Simulation summary

Formula; Space group; System; Functional; Remark; Result
TiP-type HfAs; P63/mmc; -; OFR2; -; density of states within about 0.2 eV of the Fermi level 0.289 states/eV per atom
Au3Hf2; I4/mmm; -; DFT (r2SCAN); -; "unscreened plasma energy of free electrons 3.35 eV; least unscreened plasma energy over polarisations 2.14 eV; lowest plasmon 11.68 eV; sunlight absorbed by an opaque piece 49 %; daylight through a 10 nm film 29 %; width of hyperbolic range 0.00 eV"
P63/mmc WS2(0001) on F-43m SiC(110), fit 3; -; -; r2SCAN+rVV10 with HSE06 band edges; -; "valence offset (film less substrate) 1.30 eV; conduction offset (film less substrate) 0.580 eV"
Cl6Cs2NaSb double perovskite; Fm-3m; -; r2SCAN+rVV10; -; volume 30 Å³/atom
pentalithium gallate (Li5GaO4); Pbca; at T = 600 K; DFT (r2SCAN); -; "median free path (heat carriers) 19 nm; median speed (heat carriers) 3.9 km/s; median lifetime (heat carriers) 3.7 ps"
bismuth tantalate (BiTaO4); Pnc2; -; DFT (r2SCAN); -; "electrons per atom (filled shells, Bi 6s) 1.8; band centre from the valence band top (filled shells, Bi 6s) -7.69 eV; electrons per atom (filled shells, Bi 6p) 1.2; band centre from the valence band top (filled shells, Bi 6p) -3.96 eV; electrons per atom (filled shells, Ta 5d) 2.3; band centre from the valence band top (filled shells, Ta 5d) -3.81 eV"
hafnium-oxygen glass (33.3 at.% Hf and 66.7 at.% O); -; O(i) defect, avg. over sites; DFT (r2SCAN); "the same calculation in HSE06 failed its lab check; a learned potential made the glass"; "transition level above valence band (+1/0) 0.26 eV; transition level above valence band (0/-1) 1.19 eV; transition level above valence band (-1/-2) 0.81 eV; transition level above valence band (0/-2) 1.00 eV"
Lu3BiMo2O12; P-1; (100) surface; r2SCAN+U; -; surface energy 0.8 J/m2